| compound | symmetry | experiment | functional | vibrational entropy S_vib at T = 50 K [J/(mol K)] | vibrational entropy S_vib at T = 100 K [J/(mol K)] | vibrational entropy S_vib at T = 200 K [J/(mol K)] | vibrational entropy S_vib at T = 298 K [J/(mol K)] | vibrational entropy S_vib at T = 600 K [J/(mol K)] | vibrational entropy S_vib at T = 1000 K [J/(mol K)] |
|---|---|---|---|---|---|---|---|---|---|
| SrMg2(AsO4)2 | #2 | - | DFT (r2SCAN) | 16 | 61 | 159 | 243 | 432 | 586 |
| zinc-blende AgI | - | AgI (phase not stated): standard entropy = 115 J/(mol K) (298 K) | r2SCAN+rVV10 | 34.4 | 61.4 | 93.8 | 113.2 | 147.8 | 173.2 |
| RbCr(SO4)2 | #147 | - | r2SCAN+U | 23 | 67 | 151 | 221 | 380 | 518 |
| PdInTaO6 | #102 | - | DFT (r2SCAN) | 9.0 | 38.7 | 106.2 | 166.5 | 298.8 | 407.7 |
| tugtupite (Na4BeAlSi4O12Cl) | - | - | DFT (r2SCAN) | 25 | 101 | 262 | 398 | 713 | 980 |
| MgCoCr4O8 | F-43m | - | r2SCAN+U | 6 | 31 | 113 | 200 | 403 | 571 |
| BaSr2GaO4F | #140 | - | DFT (r2SCAN) | 17.1 | 67.5 | 162.9 | 234.0 | 378.0 | 489.6 |
| FeGa2S4 | I-42m | - | DFT (r2SCAN) | 17.5 | 58.1 | 135.8 | 193.9 | 308.7 | 396.2 |
| Ca2Cu2Ga | #71 | - | DFT (r2SCAN) | 19.5 | 67.0 | 139.0 | 186.0 | 271.5 | 334.5 |
| cobaltite (CoAsS) | - | - | DFT (r2SCAN) | 1.8 | 12.3 | 41.4 | 65.4 | 113.7 | 150.9 |
| BeP2 | #92 | - | DFT (r2SCAN) | 1.2 | 8.1 | 27.9 | 47.1 | 91.2 | 127.5 |
| Dy3NiAlS7 | P63 | - | DFT (r2SCAN) | 36 | 114 | 256 | 358 | 556 | 706 |
| Rb3Rh2Br9 | #194 | - | r2SCAN+rVV10 | 132 | 291 | 501 | 634 | 874 | 1051 |
| NiV(BO3)2 | #2 | - | r2SCAN+U | 3 | 19 | 72 | 125 | 253 | 367 |
| NiCrTiS4 | #74 | - | DFT (r2SCAN) | 11.2 | 45.5 | 120.4 | 179.2 | 293.3 | 380.8 |
| MgIn2VF6 | #225 | - | r2SCAN+U | 48 | 121 | 240 | 325 | 490 | 615 |